Simulation summary

r2SCAN+U and HSE06 run on MoP4O12 in P-1 finished: highest polar longitudinal optical phonon frequency = 1376 cm⁻¹
DFT-r2SCAN run on spinel Y2MgS4, absolute temperature 300 K finished: phonon frequency at which cumulative κ_lat reaches 50% of the total = 46 cm⁻¹, phonon frequency at which cumulative κ_lat reaches 90% of the total = 111 cm⁻¹
r2SCAN+U run on half-doped LSMO in I-42m finished: ε2^inter(3 eV) = 1.1, ε2^inter(5 eV) = 5.8
DFT-r2SCAN run on ScInF6 in R-3 finished: lattice thermal conductivity along the most conductive direction at room temperature (BTE, r2SCAN) = 3.95 W m-1 K-1
HSE06+SOC run on AgZn2InTe4 in I-42m finished: intrinsic Saa(900 K) = -444 μV/K, undoped c-axis Seebeck coefficient at 900 K = -423 μV/K
DFT-r2SCAN run on C4H10N2Se4 in P21/c finished: near-Fermi-level density of states (DOS, window half-width ≈ 0.4 eV) = 0.116 states/eV per atom
r2SCAN+rVV10 run on Fm-3m DyH2(111) on Pm-3m LaSn3(111) finished: W_sep = 1.30 J m-2, shortest nearest-neighbour distance across the interface = 2.52 Å, junction contact potential = -0.84 eV
rev-vdW-DF2 run on VSSe in Cm, spins ferromagnetic finished: volume per atom = 18.4 Å³/atom
PET-OMat-S (machine-learned potential) run on Ba2Ga3Si in P6/mmm, (11-20)-plane biaxial strain: -3% finished: lowest q = 0 optical phonon frequency ν_opt (minus sign if imaginary) = 62.26 cm⁻¹
DFT-r2SCAN run on Cr4AsP in P4/mmm, 1/1 superlattice (remark: not the ground state) finished: net spin moment = 2.19 μB per atom
PET-MAD-S 1.6 (machine-learned potential) run on Ca2MgCu4Ga3 in C222, Li substituting for Cu (site 2 of 3), 1 in 12 finished: energy of substitution = 0.06 eV
DFT-r2SCAN run on Ti3PtN in I4/mcm finished: Vzz at the N nucleus = 0.09 ×10²¹ V/m², asymmetry parameter η of the N EFG tensor = 0.00, magnitude of the N quadrupole coupling constant = 0.046 MHz, maximum nitrogen nuclear quadrupole resonance (NQR) frequency = 0.034 MHz